Calculated properties

Task: estimate the r2SCAN+rVV10 with HSE06 band edges result for Fm-3m Al(110) on P21/c Pb2O3(100) (remark: this method failed a lab check: a barrier's change between two metals on one substrate).
Answer: electron barrier 0.150 eV and hole barrier 1.84 eV

Q: What does TASK give for FrCrTe2 (R-3m, rhombohedral)?
A: The electron effective mass is 0.26 m_e.

Task: estimate the r²SCAN result for Zr2Pt2AlBi (I-42d, tetragonal) (remark: signs depend on the cell's orientation).
Answer: Pockels coefficient (r41) -0.83 pm/V and Pockels coefficient (r63) -0.78 pm/V

Q: What does PET-MAD-S 1.6 (machine-learned potential) give for RuPtAgAl3 (Amm2, orthorhombic)?
A: The bulk modulus is 155 GPa.

Q: What does SevenNet-l3i5+D3(BJ) (machine-learned potential) give for BeZnGe2As4 (I-4) (-1% uniaxial strain along [110])?
A: The lowest optical phonon at the zone centre (negative if imaginary) is 70.50 cm⁻¹.

Q: What does r2SCAN+rVV10 with HSE06 band edges give for a WSi2N4/MgAl2S4 van der Waals heterostructure?
A: The electron barrier from the lower sheet into the upper is -0.0650 eV.

Task: estimate the vdW-DF result for stibivanite (Sb2VO5) (C2/c) (spins alternating (001) planes).
Answer: largest spin moment on one atom 0.964 μB and energy relative to the ferromagnetic start -6.01 meV per V atom

Q: What does r²SCAN give for CaLa2HfO6 (P2_1/c, monoclinic)?
A: The gap slope with pressure is 7.8 meV/GPa, the computed gap slope with log volume is -1.10 eV, the computed least direct gap slope with log volume is -1.23 eV and the hydrostatic bulk modulus is 141 GPa.

Q: What does r²SCAN give for the NaCl-type ScP (111) surface (top layer half a layer of Sc, then P)?
A: The work function is 2.2 eV.

Q: What does r2SCAN+rVV10 give for a self-trapped electron polaron in ordered Ga0.5Al0.5Sb (P-4m2, tetragonal) (remark: no self-trapped carrier was found)?
A: The trapping energy is 0.00 eV.

Task: estimate the r²SCAN result for SrPtZn2 (R-3m).
Answer: mean Bader basin volume (Sr) 20.8 Å³, mean Bader basin volume (Pt) 30.8 Å³ and mean Bader basin volume (Zn) 18.1 Å³

Q: What does r²SCAN give for ScIr2Al2 (P4/mbm, tetragonal)?
A: The resistivity times mean free path along worst axis is 14.0 ×10⁻¹⁶ Ω m² and the spin polarisation of current is 3 %.

Task: estimate the r2SCAN+rVV10 result for Na4Sr3As4 (Immm).
Answer: electron mass (along b) 0.23 m_e, electron mass (along a) 0.88 m_e and electron mass (along c) 6.9 m_e

Task: estimate the r2SCAN+rVV10 with HSE06 band edges result for an O(S) center in rocksalt BaS (in the growth that favours it most).
Answer: formation energy with Fermi level at valence band top (charge +2) 0.14 eV, formation energy with Fermi level at valence band top (charge +1) 0.45 eV and formation energy with Fermi level at valence band top (charge 0) 0.89 eV

Q: What does r2SCAN+rVV10 give for Sr2Sb3 (P2_1/c, monoclinic)?
A: The elastic constant (C44) is 17.9 GPa, the elastic constant (C55) is 22.1 GPa, the elastic constant (C66) is 27.9 GPa, the elastic constant (C15) is 1.3 GPa, the elastic constant (C25) is 0.7 GPa and the elastic constant (C35) is -0.1 GPa.

Task: estimate the r²SCAN result for FeTeS (Pmn21).
Answer: field gradient Vzz (Fe) -2.61 ×10²¹ V/m², field gradient's asymmetry (Fe) 0.25, field gradient Vzz (Te) 49.9 ×10²¹ V/m², field gradient's asymmetry (Te) 0.16, field gradient Vzz (S) 10.5 ×10²¹ V/m² and field gradient's asymmetry (S) 0.42

Q: What does r2SCAN+rVV10 give for Cu(HSeO3)2 (P2_1/c, monoclinic) (at 300 K)?
A: The lattice thermal conductivity within one 100 nm grain (a) is 1.6 W/(m K) and the lattice thermal conductivity within one 100 nm grain (c) is 0.90 W/(m K).

Q: What does r²SCAN give for NbVMo2 (Pmma)?
A: The width of hyperbolic range is 0.00 eV and the mean interband ε2 from 800 to 2500 nm is 44.

Q: What does r2SCAN+D3(BJ) give for a neutral Zr(Ti) center in ordered Zr0.5Ti0.5Te2 (P2/m, monoclinic) (24-atom cell, from the pure elements)?
A: The formation energy is -0.7 eV.

Task: estimate the GGA-PBEsol result for ordered Hf2In0.5Ga0.5 (Cmmm, orthorhombic).
Answer: density of states within about 0.2 eV of the Fermi level 0.432 states/eV per atom

Q: What does LDA give for ordered Hf0.5Zr0.5SSe (Cm, monoclinic)?
A: The computed band gap is 0.5 eV.

Task: estimate the r²SCAN result for La2PdO2 (I4/mmm, tetragonal).
Answer: mean Bader basin volume (La) 20.6 Å³, mean Bader basin volume (Pd) 35.5 Å³ and mean Bader basin volume (O) 13.3 Å³

Q: What does r2SCAN+rVV10 give for CsPu2Br6 (C2/m, monoclinic)?
A: The electron mass (along b) is 11 m_e and the electron mass (along a) is 28 m_e.

Q: What does r²SCAN give for Sm3Co4Ge13 (Pm-3n, cubic)?
A: The mean Bader basin volume (Sm) is 17.0 Å³, the mean Bader basin volume (Co) is 12.8 Å³ and the mean Bader basin volume (Ge) is 18.2 Å³.